DFT results

formula & space group & method & ΔH$_f$ [eV atom⁻¹] \\
\hline
Ru$_3$Co & #71 & DFT-r2SCAN & 0.3 \\